Sc$_4$RhPd$_2$Ag (R$\bar{3}$m)
functional: DFT-r2SCAN
compression modulus: 116 GPa

lanthanum uranium sulfide (La2US5) (Pnma)
functional: DFT-r2SCAN
EFG tensor eigenvalue V$_{zz}$ for La: 7.44 ×10²¹ V/m²
EFG asymmetry parameter η at the La site: 0.28
absolute value of eQV_zz/h at the lanthanum nucleus: 37.1 MHz
highest nuclear quadrupole resonance frequency of lanthanum: 7.88 MHz

Gd$_4$SnSe$_3$ (R$\bar{3}$m)
functional: DFT-HSE06
volume: 26.5 A^3/atom

DyAl$_3$Cl$_{12}$ (P3$_1$12), Zr replacing Dy (ZrDy)
functional: r2SCAN+rVV10 with HSE06 band edges
remark: 4f levels left out
(+1/0) defect level above the top of the valence band: 2.56 eV
(+1/0) defect level below the bottom of the conduction band: 3.15 eV
(0/-1) defect level above the top of the valence band: 4.86 eV
(0/-1) defect level below the bottom of the conduction band: 0.84 eV

Pt$_4$Si (I4/m)
functional: DFT-r2SCAN
average Bader charge of Pt: -0.42 e
average Bader charge of Si: 1.69 e

Ba$_2$Cu$_2$As$_3$ (Cmcm)
functional: r2SCAN+rVV10
partial DOS of Ba 5d states at E$_F$ per eV and Ba atom: 0.15
partial DOS of Cu 3d states at E$_F$ per eV and Cu atom: 0.11
partial DOS of As 4s states at E$_F$ per eV and As atom: 0.009
partial DOS of As 4p states at E$_F$ per eV and As atom: 0.33

Ca$_5$GaAl$_4$Si$_5$ (P$\bar{6}$m2)
functional: DFT-r2SCAN
closest Ga–Si contact distance: 2.41 Å
closest Al–Si contact distance: 2.42 Å
closest Ca–Al contact distance: 3.13 Å
closest Ca–Si contact distance: 3.16 Å

CrTa$_4$S$_8$ (P6$_3$/mmc)
functional: DFT-r2SCAN
magnetic moment per atom: 0.00 Bohr magnetons per atom